With GGA-PBEsol, we obtain for cubic MnZn in Pm-3m, #221 (remark: not the ground state) a unit cell volume of 26.11 Å³, a number of formula units Z of 1 and a volume per atom of 13.05 Å³.

With r²SCAN+rVV10, we obtain for tetragonal Hf5Pt4Au in P4/mmm, #123 a unit cell volume (10 atoms) of 182.3 Å³.

Calculations on rhombohedral H4MnP3NS6 in R3, #146 with r²SCAN yield a unit cell volume (hexagonal axes) of 791.6 Å³ and a number of formula units Z of 3.

With PET-OMAD-S (machine-learned potential), we obtain for monoclinic In2AlBi3 in Cm, #8 a unit-cell volume of 334.2 Å³ and a number of formula units Z of 2.

Calculations on monoclinic Al6Se7 in P21/m, #11 with r²SCAN+rVV10 yield a unit-cell volume (26 atoms) of 550.6 Å³.

Calculations on cubic V3Co2Si in Fd-3m, #227 with r²SCAN yield a cell volume V (Z = 16) of 1168 Å³ and a volume per atom of 12.17 Å³.

Calculations on tetragonal AgInTe2 in I-42d, #122 with r²SCAN yield a unit cell volume of 544.8 Å³, a number of formula units Z of 4 and a volume per atom of 34.05 Å³.

Calculations on tetragonal Sr5Bi2OSe in P4/mmm, #123 with AM05 yield a volume of the conventional unit cell (9 atoms) of 284.8 Å³.

Calculations on monoclinic PtCu in C2/m, #12 with PET-OMat-S (machine-learned potential) yield a volume of the unit cell (8 atoms) of 111.3 Å³.

With r²SCAN, we obtain for rhombohedral CsBiF6 in R-3, #148 a unit cell volume (hexagonal axes, 24 atoms) of 451.7 Å³.

With PET-OMAD-S (machine-learned potential), we obtain for hexagonal ScPdSn in P-62m, #189 a unit cell volume (Z = 3) of 170.4 Å³.

With r²SCAN, we obtain for monoclinic AgAuO2 in P21/c, #14 a unit cell volume (Z = 2) of 115.6 Å³ and a volume per atom of 14.45 Å³.

With r²SCAN, we obtain for tetragonal MoGa2 in I4/mmm, #139 a conventional cell volume (6 atoms) of 91.26 Å³.

With r²SCAN, we obtain for Ba3MgAg3 in C2/m a unit cell volume of 963.5 Å³ and a number of atoms in the cell of 28.

With r²SCAN, we obtain for trigonal CsLaHg2Zn2 in P-3m1, #164 a cell volume V of 185.8 Å³ and a number of atoms in the cell of 6.

Calculations on triclinic BaNiScS3 in P-1, #2 with r²SCAN yield a conventional cell volume of 265.3 Å³ and a number of formula units Z of 2.

Calculations on monoclinic AgGaSe2O8 in C2/m, #12 with HSE yield a volume of the unit cell (Z = 2) of 341.0 Å³ and a volume per atom of 14.21 Å³.

With PET-MAD-S 1.6 (machine-learned potential), we obtain for hexagonal BaGeSb in P-6m2, #187 a volume of the conventional unit cell of 98.43 Å³ and a number of atoms in the cell of 3.

Calculations on Y3H4O2 in I4/mmm with GGA-PBE yield a unit-cell volume (Z = 2) of 232.0 Å³ and a volume per atom of 12.89 Å³.

With r²SCAN, we obtain for La3Pt2 in R-3 a unit cell volume (hexagonal axes) of 1257 Å³ and a number of atoms in the cell of 45.

Calculations on monoclinic Ag4AuSn in C2, #5 with r²SCAN yield a unit cell volume (12 atoms) of 219.0 Å³.

Calculations on SnTe2 in P3m1 with r²SCAN yield a unit cell volume (9 atoms) of 298.1 Å³ and a volume per atom of 33.12 Å³.

With r²SCAN+rVV10, we obtain for monoclinic Ba6IrO2 in C2/c, #15 a cell volume of 1534 Å³ and a number of formula units Z of 4.

With HSE, we obtain for tetragonal HfNbZn6 in P4/mmm, #123 a volume of the unit cell (8 atoms) of 126.5 Å³.

With GGA-PBEsol, we obtain for Ta2NbGe4Si2 in C222 a cell volume V (Z = 2) of 276.3 Å³.

With PET-OMat-S (machine-learned potential), we obtain for orthorhombic IrPtNiSi3 in Pmm2, #25 a cell volume (6 atoms) of 85.99 Å³.

With r²SCAN, we obtain for hexagonal VNiGa in P-6m2, #187 a volume of the conventional unit cell (3 atoms) of 37.75 Å³.

Calculations on orthorhombic HfTiSi2 in Pmmm, #47 with MACE-MPA-0 (machine-learned potential) yield a volume of the conventional unit cell of 63.97 Å³, a number of formula units Z of 1 and a volume per atom of 15.99 Å³.

Calculations on Cs2SrF4 in I4/mmm with HSE yield a volume of the unit cell (Z = 2) of 341.3 Å³ and a volume per atom of 24.38 Å³.

With GGA-PBEsol, we obtain for monoclinic IrSiTe in P21/c, #14 a unit cell volume (Z = 4) of 229.3 Å³ and a volume per atom of 19.11 Å³.

Calculations on monoclinic AgBeAlTe3 in P21, #4 with HSE yield a volume of the unit cell of 332.2 Å³ and a number of formula units Z of 2.

With r²SCAN+rVV10, we obtain for monoclinic FeScAlCrTe6 in P21/c, #14 a unit cell volume of 1204 Å³ and a number of formula units Z of 4.